| Formula | Symmetry | Theory | Result |
|---|---|---|---|
| NaO2H | Cm | HSE | volume of the unit cell 79.60 Å³; number of formula units Z 2 |
| Mg5ZnO6 | P2/m | MACE-MPA-0 (machine-learned potential) | unit cell volume 116.7 Å³; number of formula units Z 1 |
| NiW | Pm-3m | r²SCAN | volume of the unit cell 26.46 Å³; number of atoms in the cell 2 |
| Co2CuAl3 | Cmmm | r²SCAN+rVV10 | volume of the unit cell (Z = 2) 140.5 Å³ |